Simulation summary

| compound | symmetry | functional | result |
|---|---|---|---|
| Ti3Nb3HgIn | Pmm2 | DFT (PBEsol) | ξ0 (clean limit) 170 nm; electron–phonon coupling constant times mean square phonon energy 197 meV²; superconducting gap anisotropy on the Fermi surface 38 %; clean-limit London penetration depth 67 nm; ωln 15.6 meV |
| Ag1 Hg1 Li1 Mg1 | F-43m | DFT (PBEsol) | ξ0 (clean limit) 4656 nm; electron–phonon coupling constant times mean square phonon energy 108 meV²; clean-limit London penetration depth 30 nm; ωln 7.6 meV |